DFT results

MnVP4O14 [#1] by r2SCAN+U -> shear modulus μ 39.9 GPa, Young's modulus 97.7 GPa, ν 0.23, density 2.97 g/cm³, bulk modulus 51.3 GPa, A^U 1.7
Sn2CaO3 [#62] by DFT (r2SCAN) -> shear modulus μ 25 GPa, Young's modulus 62 GPa
SnIrZrLi [#216] by PET-OMat-S (machine-learned potential) (remark: without LO-TO splitting) -> highest optical phonon frequency at Γ 364 cm^-1
Pd4Te [P-421c] by DFT (r2SCAN) -> computed band gap 0.00 eV
Ga2FeZr3Hf3 [#189] by DFT (r2SCAN) -> maximum local spin magnetic moment μ_spin within a sphere 1.36 μB
Li3CeSb2 [P-3m1] by DFT (PBEsol) -> magnetization M 0.16 Bohr magnetons per atom
NpPb3Li2S6 [#12] by DFT (r2SCAN) -> nearest-neighbour Li–S distance 2.67 angstrom, nearest-neighbour Np–S distance 2.70 angstrom, nearest-neighbour Pb–S distance 2.87 angstrom
Ta3SeI4Br3 [P3m1] by r2SCAN+rVV10 -> atomic volume 28.9 Å³ per atom
NbTaCu6Te8 [#115] by DFT (r2SCAN) -> shear modulus μ 23 GPa, Young's modulus 57 GPa
Cu3TmBa2O6 [#123] by DFT (r2SCAN) -> phonon contribution to the Helmholtz free energy (T = 50 K) 49 meV atom⁻¹, phonon contribution to the Helmholtz free energy (T = 100 K) 46 meV atom⁻¹, phonon contribution to the Helmholtz free energy (T = 200 K) 31 meV atom⁻¹, phonon contribution to the Helmholtz free energy (T = 298 K) 8 meV atom⁻¹, phonon contribution to the Helmholtz free energy (T = 600 K) -103 meV atom⁻¹, phonon contribution to the Helmholtz free energy (T = 1000 K) -308 meV atom⁻¹
Au2Pd3Mg3 [#47] by DFT (r2SCAN) -> R at λ = 450 nm 58 %, R at λ = 550 nm 61 %, R at λ = 633 nm 67 %, R at λ = 650 nm 68 %
C8H16N2O6S [#15] by r2SCAN+rVV10 -> N 2p orbital occupancy per atom 4.0, occupied N 2p band centre relative to the VBM -7.08 eV, S 3p orbital occupancy per atom 3.7, occupied S 3p band centre relative to the VBM -2.87 eV
MnLaO3 [#15] by r2SCAN+U -> ρ × λ (worst axis) 124 ×10⁻¹⁶ Ω m², current spin polarisation P 100 %
Hf3Ni3As4 [I-43d], at 600 K by DFT (r2SCAN) -> cubic anharmonic force as a percentage of the harmonic force at classical thermal displacements 22, percent 4-phonon contribution to τ⁻¹ of heat-carrying phonons 9, off-diagonal contribution to lattice thermal conductivity in percent 15
PbWO6Se [#2] by DFT (r2SCAN) -> Se 4p orbital occupancy per atom 2.1, occupied Se 4p band centre relative to the VBM -4.93 eV, O 2p orbital occupancy per atom 4.8, occupied O 2p band centre relative to the VBM -2.95 eV
IrV9(100) surface [#12], slab thickness = 6.0 Å by DFT (PBEsol) -> work function 3.99 eV
BiPd6O8 [Fm-3m] by DFT (r2SCAN) (remark: metallic, and in good metals electrons carry most of the heat) -> bulk-to-shear modulus ratio 3.79, longitudinal wave velocity 5.38 km/s, transverse speed of sound 2.38 km/s, mean sound velocity vm 2.68 km/s, ΘD 324 K, glass limit of κ_lat 0.93 W/(m K)
Ag2Zn8Ga [C2/m] by DFT (r2SCAN) -> principal component of the electric field gradient at the silver site -2.05 ×10²¹ V/m², (Vxx − Vyy)/Vzz at the Ag site 0.25, principal component of the electric field gradient at the gallium site 4.03 ×10²¹ V/m², (Vxx − Vyy)/Vzz at the Ga site 0.75, unsigned quadrupole coupling constant (QCC) of Ga 16.7 MHz, Ga NQR frequency ν_NQR (highest line) 9.08 MHz
CsNa2BSeS2 [Pmmn] by r2SCAN+rVV10 -> energy above the convex hull 8 meV atom⁻¹, E_coh per atom 3.72 eV per atom, density 3.07 g/cm³
Hg4PbSeTe4 [#44] by r2SCAN-L -> electron effective mass 0.32 m_0
half-Heusler BiPdGd by r2SCAN+rVV10 (remark: without LO-TO splitting) -> highest optical phonon frequency at Γ 138 cm^-1
Be2CuGaTe4 [I-42m] by DFT (r2SCAN) -> wavenumber of the lowest-lying optical phonon at the Brillouin zone centre (negative if imaginary) 78.89 cm^-1, mean clamped-ion dielectric constant 8.675, mean long-wavelength refractive index 2.945
CdAgCsO2 [#12] by MACE-MPA-0 (machine-learned potential) (remark: without LO-TO splitting) -> highest optical phonon frequency at Γ 383 cm^-1
AlLiCs2Br6 [#225] by r2SCAN+rVV10 -> energy above the convex hull 31 meV atom⁻¹, E_coh per atom 3.29 eV per atom, density 4.37 g/cm³